| Crystal | Symmetry | Functional | Result |
|---|---|---|---|
| Nb2S5 | Pmm2 | DFT (PBEsol) | unit-cell volume 309.3 Å³; number of formula units Z 2 |
| PbMg4SeTe4 | R3m | DFT-LDA | unit-cell volume (hexagonal axes, 30 atoms) 1001 Å³ |
| Ta3Rh5 | Cmmm | r²SCAN+rVV10 | unit-cell volume 240.9 Å³; number of formula units Z 2 |
| LiAgGa2Te4 | I-4 | r²SCAN+rVV10 | unit-cell volume 476.0 Å³; number of atoms in the cell 16; volume per atom 29.75 Å³ |